According to DFT-r2SCAN, H in an interstitial position (H$_{i}$) in Ni$_{6}$IrPd [Fm$\bar{3}$m] has a binding energy of one added H atom of -0.21 eV, a volume that one added H atom takes up of 3.0 Å³, a change of the cell's net moment with one H atom added of -0.16 μB and a net moment lost on adding one H atom of 0.16 μB.